DFT results

formula & symmetry & system & functional & result \\
\hline
Sr3LaPd4 & Im-3m & no spin & r2SCAN meta-GGA & ρ$_{calc}$ 6.88 g/cm3; cohesive energy per atom 3.82 eV atom⁻¹; density of states at the Fermi energy 0.313 per eV per atom \\
scandium indium nitride (ScInN$_{2}$) & R$\bar{3}$m, #166 & - & DFT (PBEsol) & min. optical phonon freq. at Γ (imag. as negative) 102.9 cm⁻¹; average lattice thermal conductivity at 300 K 9.070 W m-1 K-1; κ$_{L}$ (⊥ c, 300 K) 10.68 W m-1 K-1; lattice thermal conductivity parallel to c (300 K) 5.850 W m-1 K-1; κ$_{l}$,avg (300 K, no isotope scattering) 9.077 W m-1 K-1; direction-averaged optical dielectric constant 9.934 \\